First-principles data

| Compound | Space group | Theory | Net magnetic moment [μB/formula unit] |
|---|---|---|---|
| hexagonal MnCoAs | P-62m, no. 189 | r²SCAN | 4.31 |
| orthorhombic Fe5Ga3Si2 | Cmcm, no. 63 | r²SCAN | 0.00 |
| rhombohedral PbMgCl6 | R3, no. 146 | r2SCAN+rVV10 | 0.00 |
| KVOF3 | Cmc21 | r²SCAN | 0.00 |
| PbMn2O5 | P-1 | r2SCAN+U+rVV10 | 0.00 |
| Rh2Pt6B | Fm-3m | PBE | 0.00 |
| V4O7 | P-1 | revPBE+D3 | 6.00 |
| tetragonal ZnBeTe2 | P-4m2, no. 115 | r²SCAN | 0.00 |